VPd5Te in P4/mmm, #123
functional: hybrid DFT (HSE06)
total magnetic moment: 0.00 μB/formula unit

Mn5B3 in I4/mcm, #140
functional: DFT-PBEsol
total magnetic moment: 6.39 μB/formula unit

Cs2ZrTe3 in Cmcm
functional: DFT-PBE
total magnetic moment: 0.00 μB/formula unit

Zr10Al3Sb3 in P-62m
functional: DFT (r2SCAN)
total magnetic moment: 0.00 μB/formula unit

MoVS4 in P-6m2, #187
functional: DFT (LDA)
total magnetic moment: 0.00 μB/formula unit

CsTlTe3 in Imm2, #44
functional: r²SCAN+rVV10
total magnetic moment: 0.00 μB/formula unit

AgCoSn2O6 in C222
functional: PBE+U
total magnetic moment: 0.00 μB/formula unit

MgIn2 in P-3m1
functional: DFT (r2SCAN)
total magnetic moment: 0.00 μB/formula unit

CrV2CN2 in I4/mmm, #139
functional: hybrid DFT (HSE06)
remark: not the ground state; doubtful
total magnetic moment: 0.62 μB/formula unit

MnNb2O6 in P2_1/c, #14
functional: DFT (r2SCAN)
total magnetic moment: 0.00 μB/formula unit

CsLa4Ni9ZnGe10 in Cc
functional: DFT (r2SCAN)
total magnetic moment: 0.00 μB/formula unit

Zn2SnP2Te in I-4m2, #119
functional: DFT (r2SCAN)
total magnetic moment: 0.00 μB/formula unit

Zr3Zn4Al5 in Pmmm
functional: DFT (r2SCAN)
total magnetic moment: 0.00 μB/formula unit

Fe4N in Pm-3m, #221
functional: DFT-PBE
total magnetic moment: 9.62 μB/formula unit

Cr2(CN2)3 in R-3c, #167
functional: DFT (r2SCAN)
total magnetic moment: 6.00 μB/formula unit

Pt2Au3 in R-3m, #166
functional: r²SCAN+rVV10
total magnetic moment: 0.00 μB/formula unit

Fe2WCSn in P4/mmm, #123
functional: hybrid DFT (HSE06)
remark: another spin order may be lower
total magnetic moment: 4.22 μB/formula unit

Ag2ZnMnO4 in P2/m, #10
functional: DFT (r2SCAN)
total magnetic moment: 0.00 μB/formula unit

BaMg2Ge2 in I4/mmm
functional: r²SCAN+rVV10
total magnetic moment: 0.00 μB/formula unit

CsPt2Bi2 in I4/mmm, #139
functional: r²SCAN+rVV10
total magnetic moment: 0.00 μB/formula unit